First-principles data

r2SCAN run on Ir1 Ti4 W1 in P-3m1 finished: partial DOS of Ti 3d states at E_F per eV and Ti atom = 1.16, partial DOS of W 5d states at E_F per eV and W atom = 0.64, partial DOS of Ir 5d states at E_F per eV and Ir atom = 0.20